First-principles data

formula; space group; system; functional; result
Ba8Bi5At; I-4; -; r²SCAN+rVV10; "5p-projected electron count per Ba site in the occupied bands 6.0; normalized first moment of the occupied Ba 5p projected density of states about the VBM -13.73 eV; 6s-projected electron count per Bi site in the occupied bands 1.8; normalized first moment of the occupied Bi 6s projected density of states about the VBM -9.44 eV; 6p-projected electron count per Bi site in the occupied bands 4.9; normalized first moment of the occupied Bi 6p projected density of states about the VBM -0.95 eV"
BaSiO3 (barium metasilicate); R-3m; substitutional phosphorus on the silicon site, 3b (0 0 0.5), allowed μ_i giving the lowest defect E_form; r²SCAN with HSE06 band edges; formation energy ΔE_f with the Fermi level at the center of the bandgap 1.22 eV